With DFT (r2SCAN), we obtain for La3In2Ga intermetallic (P-3m1, No. 164) a small-sphere absorption in water over the 400–700 nm range of 18 μm²/μm³ and a small-sphere absorption in water over the 700–1350 nm range of 3.7 μm²/μm³.
With r2SCAN+rVV10, we obtain for C16H14 (C2/c, No. 15) a hole effective mass along the a axis of 1.8 m0 and a hole mass along the b-axis of 13 m0.
With r2SCAN+rVV10, we obtain for trithallium lead pentabromide (P4_1, No. 76) a per-atom electron population of the occupied Br(4p) states of 5.4 and a band center ε_4p − E_VBM of occupied Br states of -1.70 eV.
With DFT (r2SCAN), we obtain for the 155Gd Mössbauer spectrum of Gd4O4(BO3)Cl (P21/c) an average isomer shift relative to the SmPd3 source of 0.53 mm/s.
With DFT (r2SCAN), we obtain for Y2GeMoO8 (I-4) an elastic constant C16 of -45.4 GPa.
Calculations on a slab cut parallel to the (100) plane of RuRh4Pt4 intermetallic (thickness ≈ 8 Å, indices referred to the ordered cell, Co substituted for the outermost Pt) with DFT (PBEsol) yield a calculated VBM–CBM gap of 0.00 eV.
Calculations on MoRh intermetallic (P2/m, No. 10) with PET-OMat-S (machine-learned potential) yield a ΔHf of -0.20 eV/atom.
With DFT (r2SCAN), we obtain for Tl2HgF4 (Cmmm) a mean Bader charge on thallium atoms of 0.87 e, a mean Bader charge on mercury atoms of 1.27 e and a mean Bader charge on fluorine atoms of -0.75 e.
With r2SCAN+rVV10, we obtain for Sr2SeS (R-3m, No. 166) an E above hull of 6 meV/atom, a cohesive energy per atom of 4.85 eV/atom and a crystal density of 4.13 g cm⁻³.
With PBEsol+DMFT, we obtain for the lead zinc copper oxide Pb4ZnCuO6 (C2/m, No. 12) (in the unit cell of Ba4ZnCuO6) a largest persistent d-electron local moment in the paramagnet of 0.787 μ_B and a largest instantaneous d-shell moment m_inst of 0.927 μ_B.
With DFT (r2SCAN), we obtain for La2CuAu intermetallic (Amm2, No. 38) an elastic constant C11 of 87.3 GPa, an elastic constant C12 of 47.6 GPa, an elastic constant C13 of 52.8 GPa, an elastic constant C22 of 77.0 GPa, an elastic constant C23 of 51.2 GPa and an elastic constant C33 of 77.9 GPa.
With DFT (r2SCAN), we obtain for NaP3O8 (C2/m, No. 12) a me* along b of 0.44 m0, an electron effective mass me* at 7° to [10−1] of 1.2 m0 and an electron effective mass me* at 4° to [101] of 1.3 m0.
Calculations on the barium gallium oxide BaGa4O7 (Pmn2_1, No. 31) ((001) in-plane biaxial strain of +1%, no out-of-plane cell relaxation) with DFT (r2SCAN) yield a harmonic mean of the directional hole effective masses of 1.652 m0, a total energy per atom referenced to zero strain of 0.550 meV/atom and an average of the two in-plane principal stresses (tension taken as positive) of 0.928 GPa.
With DFT (r2SCAN), we obtain for FeIn4Si5 (Pmm2) a highest magnetic moment on any atom of 0.16 μ_B, a magnetisation μ0M of 0.00 T, an absolute DOS spin polarization at EF of 8 % and an energy advantage of parallel spin alignment over the best alternative arrangement of 31 meV per magnetic atom.
Calculations on ThGeSe (I4/mmm, No. 139) with PBEsol with spin–orbit coupling yield a superconducting gap Δ of 0.084 meV, a relative spread of the superconducting gap of 150 %, a London penetration depth λL of 59 nm, a coherence length of 1300 nm, a phonon-enhanced Sommerfeld coefficient of 2.5 mJ/(K² mol of formula units) and a total DOS at the Fermi level (both spins) of 0.24 per eV per atom.
With DFT (r2SCAN), we obtain for LaCoCuAl5 intermetallic (Imm2, No. 44) a La 5d contribution to N(EF) in states per eV per La atom of 0.47, a La 4f contribution to N(EF) in states per eV per La atom of 0.095, a Co 3d contribution to N(EF) in states per eV per Co atom of 0.79, a Cu 3d contribution to N(EF) in states per eV per Cu atom of 0.076 and an Al 3p contribution to N(EF) in states per eV per Al atom of 0.22.